Computed values

When LaRuPdSi2 [I-4m2] is calculated with r²SCAN, the electrons per atom (filled shells, La 5d) is 2.2, the band centre from the Fermi level (filled shells, La 5d) is -2.87 eV, the electrons per atom (filled shells, La 4f) is 0.2, the band centre from the Fermi level (filled shells, La 4f) is -2.21 eV, the electrons per atom (filled shells, Ru 4d) is 7.5 and the band centre from the Fermi level (filled shells, Ru 4d) is -2.68 eV.
When Mg3Au2Zn [P4/mmm] is calculated with r²SCAN, the mean Bader basin volume (Mg) is 5.9 Å³, the mean Bader basin volume (Au) is 30.3 Å³ and the mean Bader basin volume (Zn) is 26.5 Å³.
We ran HSE06 on F vacancy in BaBiSe2F [P4/nmm] (remark: By its imaginary polar vibration the perfect crystal would distort at 0 K, and these numbers are for the undistorted form) and found that its transition level above valence band (+1/0) is 1.05 eV and its transition level below conduction band (+1/0) is 0.00 eV.
We ran evGW@r2SCAN on the point defect As_P in CaCo2P2 [P3221] (with 5.56% arsenic) and found that its calculated widest gap near the Fermi level is 0.750 eV and its calculated gap between filled and empty levels is 0.750 eV.
When ZrPd3Ge2 [Pmc21] is calculated with r²SCAN, the mean Bader charge (Zr) is 1.67 e, the mean Bader charge (Pd) is -0.50 e and the mean Bader charge (Ge) is -0.09 e.
We ran r²SCAN on RuAs3 [Im-3] and found that its volume is 19.3 Å³ per atom.
When HoFe6Ga6 [Immm] is calculated with r²SCAN (remark: 4f moments left out), the net magnetic moment is 1.01 μB per atom.
We ran HSE06 on MgMnO(AsO4) [P212121] and found that its calculated least direct gap is 2.98 eV.